DFT results

Within PBEsol, TaHfMo₄ (P3̄m1) is found to have a cell volume of 98.15 Å³, a number of formula units Z of 1 and a volume per atom of 16.36 Å³. KClO4 (Pnma) was studied in r²SCAN, where its cell volume (Z = 4) equals 358.1 Å³ and its volume per atom equals 14.92 Å³. lithium disulfide (F4̄3m) was studied in r²SCAN, where its cell volume equals 160.6 Å³ and its number of atoms in the cell equals 8. Gd₃Au₅O₁₂ (P1̄) was studied in HSE06, where its cell volume equals 536.4 Å³ and its number of formula units Z equals 2. Within r²SCAN, Ni₂RhCuN (P4/mmm) is found to have a cell volume (Z = 1) of 54.85 Å³. Within r2SCAN+SOC, Hf2CuAl (Pmmm) is found to have a cell volume (4 atoms) of 70.17 Å³ and a volume per atom of 17.54 Å³. Within r²SCAN, AuMnSb (F4̄3m) (remark: not the ground state) is found to have a cell volume (12 atoms) of 265.2 Å³ and a volume per atom of 22.10 Å³. Within GFN1-xTB (tight binding), lead selenide (P6₃/mmc) is found to have a cell volume (4 atoms) of 104.8 Å³.